Compound & Space group & Functional & Result \\
\hline
Fe3TlTe3 & P63/m, No. 176 & PET-OMat-S (machine-learned potential) & unit-cell volume (14 atoms) 339.0 Å³; volume per atom 24.21 Å³ \\
WCu5 & R32, No. 155 & PBEsol & unit-cell volume (hexagonal axes) 219.6 Å³; number of formula units Z 3; volume per atom 12.20 Å³ \\
HfTa2N & P4/nmm, No. 129 & HSE06 & unit-cell volume (8 atoms) 121.1 Å³; volume per atom 15.14 Å³ \\
Ba3Si5 & P-62m & r2SCAN+D3(BJ) & unit-cell volume (Z = 1) 226.7 Å³ \\
CdVO2Se & P4/mmm, No. 123 & PET-OMat-S (machine-learned potential) & unit-cell volume 78.62 Å³; number of formula units Z 1 \\
C11b Zr2Pd & - & MACE-MPA-0 (machine-learned potential) & unit-cell volume 120.0 Å³; number of formula units Z 2 \\
In2BiAs & I-42d, No. 122 & PET-OMAD-S (machine-learned potential) & unit-cell volume (Z = 4) 522.6 Å³ \\
CoSn2 & I4/mcm, No. 140 & PBEsol & unit-cell volume 212.8 Å³; number of formula units Z 4 \\
FeNi & Pm-3m, No. 221 & AM05 & unit-cell volume 22.05 Å³; number of atoms in the cell 2 \\
Mg2ZnF6 & P42/mnm, No. 136 & r²SCAN & unit-cell volume (18 atoms) 199.4 Å³ \\
Ca4SbTe2Cl & I4/mmm, No. 139 & r²SCAN & unit-cell volume 500.0 Å³; number of formula units Z 2 \\
W3C2 & R-3c, No. 167 & r²SCAN & unit-cell volume (hexagonal axes) 351.0 Å³; number of atoms in the cell 30 \\
CsMoIn2F6 & Fm-3m, No. 225 & MACE-MPA-0 (machine-learned potential) & unit-cell volume 930.8 Å³; number of formula units Z 4 \\
BeCd3TeSe3 & R3m, No. 160 & r²SCAN & unit-cell volume (hexagonal axes) 646.7 Å³; number of formula units Z 3 \\
TaMg & Pm-3m, No. 221 & PBE & unit-cell volume 37.25 Å³; number of formula units Z 1 \\
Ti3TaSi4 & Pmmm, No. 47 & LDA & unit-cell volume 113.4 Å³; number of atoms in the cell 8; volume per atom 14.18 Å³ \\
CoNiCuAl3 & Cmcm, No. 63 & r²SCAN & unit-cell volume (24 atoms) 292.2 Å³ \\
DyPt2Ga2 & P4/nmm & r²SCAN & unit-cell volume 182.0 Å³; number of formula units Z 2 \\
Co5Ni & P4/mmm, No. 123 & r²SCAN & unit-cell volume (Z = 1) 65.70 Å³ \\
Ta6Mo2Rh & C2/m, No. 12 & r²SCAN & unit-cell volume 304.0 Å³; number of atoms in the cell 18 \\
Na2Zn2Al7P9 & Imm2, No. 44 & LAK & unit-cell volume 839.2 Å³; number of atoms in the cell 40 \\
InSc3O6 & R-3, No. 148 & PBE & unit-cell volume (hexagonal axes) 734.1 Å³; number of formula units Z 6; volume per atom 12.24 Å³ \\
LaYAgZn & P4mm, No. 99 & r²SCAN & unit-cell volume 100.1 Å³; number of atoms in the cell 4; volume per atom 25.03 Å³ \\
In6NP2As3 & P3m1 & LC-ωPBE & unit-cell volume (12 atoms) 286.4 Å³ \\
In4P3As & Amm2 & GFN1-xTB (tight binding) & unit-cell volume (16 atoms) 430.6 Å³ \\
Sr2PdCuAl4 & Amm2 & r²SCAN & unit-cell volume 353.1 Å³; number of atoms in the cell 16 \\
SnAsTe3 & P21/m, No. 11 & r2SCAN+rVV10 & unit-cell volume 311.8 Å³; number of formula units Z 2 \\
TaNb2 & Fd-3m & PET-OMAD-S (machine-learned potential) & unit-cell volume 434.8 Å³; number of formula units Z 8 \\
Zr2N2Te & P63/mmc & SevenNet-0 (machine-learned potential) & unit-cell volume (10 atoms) 169.3 Å³ \\
ScIn3O6 & P-6m2, No. 187 & SCAN+rVV10 & unit-cell volume (Z = 1) 130.6 Å³; volume per atom 13.06 Å³ \\
Cs2AgAs & Cmcm & SevenNet-0 (machine-learned potential) & unit-cell volume 616.4 Å³; number of atoms in the cell 16; volume per atom 38.52 Å³ \\
I4Br3F & Imm2, No. 44 & HSE06+D3(BJ) & unit-cell volume (16 atoms) 547.9 Å³ \\